{"compound": "LiCoBr3", "space_group": "Ama2", "method": "r²SCAN+U+rVV10", "calculated lowest direct bandgap [eV]": 2.94}
{"compound": "monoclinic Ba2YPuS6", "space_group": "P21/c, monoclinic", "method": "r²SCAN+rVV10", "EFG tensor eigenvalue V_zz for Ba [×10²¹ V/m²]": -4.32, "Ba-site field-gradient asymmetry parameter": 0.36, "magnitude of C_Q(Ba) [MHz]": 24.6, "highest Ba NQR frequency [MHz]": 12.6, "EFG tensor eigenvalue V_zz for Y [×10²¹ V/m²]": 1.00, "Y-site field-gradient asymmetry parameter": 0.56}
{"compound": "orthorhombic Fe2Pt5Ga", "space_group": "Pbam, orthorhombic", "method": "r2SCAN", "EFG tensor eigenvalue V_zz for Fe [×10²¹ V/m²]": 5.99, "Fe-site field-gradient asymmetry parameter": 0.47, "EFG tensor eigenvalue V_zz for Ga [×10²¹ V/m²]": 5.15, "Ga-site field-gradient asymmetry parameter": 0.14, "magnitude of C_Q(Ga) [MHz]": 21.3, "highest Ga NQR frequency [MHz]": 10.7}
{"compound": "amorphous W58Ta37Y5", "method": "r2SCAN", "remark": "a learned potential made the glass; some cells are partly ordered", "harmonic specific heat at 100 K [J/(g K)]": 0.104, "harmonic specific heat at 150 K [J/(g K)]": 0.122, "harmonic specific heat at 200 K [J/(g K)]": 0.129, "harmonic specific heat at 250 K [J/(g K)]": 0.133, "harmonic specific heat at room temperature [J/(g K)]": 0.135, "harmonic specific heat at 400 K [J/(g K)]": 0.137}
{"compound": "orthorhombic Sc3Ag2Al2", "space_group": "Cmmm, orthorhombic", "method": "r2SCAN", "remark": "metallic, and in good metals electrons carry most of the heat", "ratio of bulk modulus to shear modulus": 2.10, "longitudinal wave velocity [km/s]": 5.17, "transverse sound velocity [km/s]": 2.79, "mean sound velocity v_m [km/s]": 3.11, "Debye temperature T_D [K]": 345, "theoretical minimum κ_L [W/(m·K)]": 0.83}
{"compound": "hexagonal Zr4SiC2Sb", "space_group": "P-6m2, hexagonal", "method": "r2SCAN", "C_abs/V of a small sphere in water (400–700 nm) [μm²/μm³]": 15, "C_abs/V of a small sphere in water (700–1350 nm) [μm²/μm³]": 6.4}
{"compound": "Zr2Pd2AlBi", "space_group": "I-42d", "method": "r2SCAN", "calculated SOC-corrected minimum direct gap [eV]": 0.58}
{"compound": "tetragonal ordered Hf0.25Ti0.75O2", "space_group": "P422, tetragonal", "system": "on the lattice of HfZr3O8", "method": "rVV10", "calculated bandgap energy [eV]": 1.66}
{"compound": "CuSiO3·H2O dioptase", "method": "MS2", "C33 [GPa]": 169, "C44 [GPa]": 42.5, "C66 [GPa]": 42.1}
{"compound": "CsTeSe3", "space_group": "P21/c", "method": "r²SCAN+rVV10", "average electron effective mass [m0]": 0.52}
{"compound": "monoclinic Sr2Pd3In2", "space_group": "C2/m, monoclinic", "method": "r2SCAN", "remark": "metallic, and in good metals electrons carry most of the heat", "ratio of bulk modulus to shear modulus": 3.52, "longitudinal wave velocity [km/s]": 3.42, "transverse sound velocity [km/s]": 1.55, "mean sound velocity v_m [km/s]": 1.75, "Debye temperature T_D [K]": 181, "theoretical minimum κ_L [W/(m·K)]": 0.44}
{"compound": "Y2RuZn", "space_group": "P4/mmm", "method": "r2SCAN", "real part of the dielectric function at 633 nm": -0.60, "imaginary relative permittivity (2nk) at 633 nm": 14}